Simulation summary

Task: estimate the PBEsol result for RuWO4 [I41md].
Answer: conventional cell volume (24 atoms) 259.5 Å³

Task: estimate the r2SCAN result for In8IrLa2 [P4/mmm].
Answer: unit cell volume 277.5 Å³, number of atoms in the cell 11 and volume per atom 25.23 Å³

Task: estimate the PBEsol result for Cu2La2SnZn [Pc].
Answer: unit cell volume (Z = 2) 263.6 Å³

Q: What does r2SCAN give for AuSTa5 [F-43m]?
A: The unit-cell volume is 1977 Å³ and the number of formula units Z is 16.

Q: What does r2SCAN give for zinc telluride [P6422]?
A: The unit cell volume is 155.5 Å³ and the number of formula units Z is 3.

Q: What does PBEsol give for In2La4O [I4/mmm]?
A: The conventional cell volume (Z = 2) is 402.3 Å³.

Task: estimate the PBE result for Ba2ZnMoO6 [Fm-3m].
Answer: cell volume V (40 atoms) 553.3 Å³

Task: estimate the r2SCAN+D3(BJ) result for elemental fluorine [I4/m] (remark: doubtful).
Answer: volume of the conventional unit cell 252.8 Å³ and number of atoms in the cell 16

Q: What does r2SCAN give for AuC2K [P42/mmc]?
A: The unit cell volume is 197.2 Å³ and the number of formula units Z is 2.

Task: estimate the PBE result for InB2N2P [Cm].
Answer: conventional cell volume 378.2 Å³, number of formula units Z 4 and volume per atom 15.76 Å³

Task: estimate the PBE+D3 result for Al3As2GaN2 [R3m].
Answer: unit cell volume (hexagonal axes, 24 atoms) 386.9 Å³ and volume per atom 16.12 Å³

Task: estimate the r2SCAN result for InRu2Y3 [P4/mmm].
Answer: unit cell volume (6 atoms) 131.7 Å³

Task: estimate the r2SCAN+rVV10 result for Se3Sr [P-421m].
Answer: unit cell volume 206.2 Å³ and number of atoms in the cell 8

Task: estimate the r2SCAN result for SSe3Sn4 [Pmmm].
Answer: unit cell volume 212.8 Å³, number of formula units Z 1 and volume per atom 26.60 Å³

Q: What does PET-OMat-S (machine-learned potential) give for As2CuNiSr [I-4m2]?
A: The unit cell volume (Z = 2) is 183.3 Å³.

Task: estimate the r2SCAN result for magnesium orthogermanate [P-3m1].
Answer: unit cell volume 153.0 Å³ and number of formula units Z 2

Q: What does TPSS give for Ba2GaO6Ta [P4/mmm]?
A: The cell volume V is 134.1 Å³ and the number of formula units Z is 1.

Task: estimate the PET-MAD-S 1.6 (machine-learned potential) result for Al2Sc3Zn [P4/mmm].
Answer: volume of the conventional unit cell 114.0 Å³, number of atoms in the cell 6 and volume per atom 19.00 Å³

Q: What does PBEsol give for silicon(IV) oxide [C2/c]?
A: The cell volume (24 atoms) is 362.6 Å³.

Q: What does r2SCAN give for CoDyGe3 [I4mm]?
A: The unit-cell volume (Z = 2) is 173.7 Å³.

Task: estimate the r2SCAN+U+rVV10 result for CsK3Fe4Si4O16 [P21].
Answer: cell volume 844.5 Å³, number of formula units Z 2 and volume per atom 15.08 Å³

Q: What does HSE06 give for NbSe3Ta2 [R32]?
A: The unit cell volume (hexagonal axes, Z = 3) is 310.7 Å³ and the volume per atom is 17.26 Å³.

Task: estimate the r2SCAN+rVV10 result for I2S3U2 [C2/m].
Answer: unit-cell volume 372.3 Å³, number of atoms in the cell 14 and volume per atom 26.59 Å³

Q: What does B3PW91 give for elemental silicon-III?
A: The cell volume V is 292.2 Å³, the number of atoms in the cell is 16 and the volume per atom is 18.26 Å³.